Compound & Symmetry & System & Method & Remark & Result & measured \\
\hline
lithium & I4/mmm & - & DFT-r2SCAN & - & density of states within about 0.4 eV of the Fermi level 0.447 states/eV per atom; shear modulus (Hill average) 4.41 GPa; Young's modulus (Hill average) 11.88 GPa; elastic constant C11 21.52 GPa; elastic constant C12 4.67 GPa; elastic constant C13 12.87 GPa & Li (bcc, Im-3m): Young's modulus 11.7 GPa; Li (β (bcc, A2), Im-3m): shear modulus 4.2 GPa \\
K2LiVCl6 & Fm-3m & - & r2SCAN+U & - & electron density of states mass 6.5 m_e; effective density of conduction states at 300 K 4.2e+20 per cm³; distance to the next conduction band of its spin 1.19 eV; hole mass 8.7 m_e; hole density of states mass 10 m_e; effective density of valence states at 300 K 8.5e+20 per cm³ & - \\
BaRu2BP & I4mm & - & DFT-r2SCAN & - & mean Bader charge (Ba) 1.31 e; mean Bader charge (Ru) -0.22 e; mean Bader charge (B) -0.34 e; mean Bader charge (P) -0.54 e & - \\
BaSr2MnS4 & Cmcm & - & r2SCAN+rVV10 & - & quadrupole coupling size (Sr) 17.4 MHz; highest NQR line (Sr) 2.90 MHz; field gradient Vzz (Mn) -1.18 ×10²¹ V/m²; field gradient's asymmetry (Mn) 0.58; quadrupole coupling size (Mn) 9.42 MHz; highest NQR line (Mn) 2.67 MHz & - \\
Ca2FePdN & P4/mmm & - & DFT-r2SCAN & - & permittivity at 633 nm (ε1) -0.71; permittivity at 633 nm (ε2) 18 & - \\
sodium octahydrotriborate & Pmn21 & - & r2SCAN+rVV10 & - & highest phonon frequency 2560 cm-1; highest longitudinal phonon frequency at gamma 2559 cm-1; mean phonon frequency 1072 cm-1; Debye temperature of the mean phonon frequency 2056 K; widest phonon gap 735 cm-1; zero point energy 199.3 meV/atom & - \\
HfTiZnIn & P4mm & (001) plane strained biaxially by +1.2% & DFT-HSE06 & without LO-TO splitting & highest zone-center phonon 219 cm-1 & - \\
Mn2O(BO3) & P21/c & - & r2SCAN+U & - & nearest neighbours (B–O) 1.35 Å; nearest neighbours (Mn–O) 1.89 Å & - \\
KAg3ZrSe2S2 & Cmm2 & +1% biaxial strain in the (001) plane & DFT-PBEsol & - & volume 27 Å³/atom & - \\
Zr2Rh & I4/mmm & - & DFT-PBEsol & - & bulk modulus 147 GPa & - \\
KSe3 & C2 & - & r2SCAN+rVV10 & has imaginary modes & most imaginary phonon frequency -11 cm-1; highest phonon frequency 262 cm-1; highest longitudinal phonon frequency at gamma 261 cm-1 & - \\
K6Na2MnW6O24·12H2O & R-3m & - & r2SCAN+U & - & mean Bader charge (K) 0.89 e; mean Bader charge (Na) 0.90 e; mean Bader charge (Mn) 2.01 e; mean Bader charge (W) 3.12 e; mean Bader charge (O) -1.18 e; mean Bader charge (H) 0.62 e & - \\
ordered Hf1.5Zr0.5Zn & P4/mmm & - & DFT-r2SCAN & - & mean interband ε2 from 800 to 2500 nm 35 & - \\
YAsTe & Pnma & - & r2SCAN+rVV10 shifted to the HSE06 gap & - & refractive index at 589 nm (along a) 4.68; refractive index at 589 nm (along b) 4.87; refractive index at 589 nm (along c) 3.76 & - \\
C16H14MnN8 & P21/c & - & DFT-HSE06 & - & theoretical least direct gap 3.93 eV & - \\
SrMg2Au2In & P-3m1 & - & DFT-r2SCAN & - & reflectance (450 nm) 72 %; reflectance (550 nm) 69 %; reflectance (633 nm) 60 %; reflectance (650 nm) 59 % & - \\
Sr2BeO3(010) surface & Cmce & - & DFT-r2SCAN & - & surface ionization energy 3.1 eV & - \\
CrCoPt6 & P4mm & - & DFT-r2SCAN & doubtful: it includes the strain energy of another functional's geometry & formation energy -0.2 eV/atom & - \\
LuNiAl2 & Cmcm & in the unit cell of LuNiIn2 & HLE17 & doubtful: the average over energy may be far from the value at the Fermi level itself, and can even change the other way & density of states within about 0.2 eV of the Fermi level 0.448 states/eV per atom & - \\
HfZrON2 & I4mm & - & DFT-r2SCAN & - & energy above hull 50 meV/atom; cohesive energy 7.28 eV/atom; density 5.94 g/cm³; formation energy with spin-orbit coupling -2.386 eV/atom & - \\
AuPS2 & Pm & - & DD-r2SCANH & - & theoretical band gap 1.8 eV & - \\
monolayer BiOCl on HfN(100) & - & - & r2SCAN+rVV10 with HSE06 band edges & the sheet didn't stay whole; this method failed a lab check: a barrier's change between two contacts, against spectra & hole barrier 4.343 eV & - \\
Ca3Pd4Sb4 & Immm & - & DFT-r2SCAN & - & shear modulus 38.3 GPa; Young's modulus 99.6 GPa; Poisson ratio 0.30; density 7.04 g/cm³; hydrostatic bulk modulus 83.3 GPa; universal anisotropy index 0.17 & - \\
RhZn2In & I4/mmm & - & DFT-r2SCAN & - & states at the Fermi level 0.27 per eV per atom & - \\